Zn2Al3 (C2/m, no. 12) by r²SCAN -> ρλ product along the least favorable axis 8.51 ×10⁻¹⁶ Ω m²
Co3OF5 (Pmn21, no. 31) by r²SCAN+U -> electron effective mass 16.00 m_0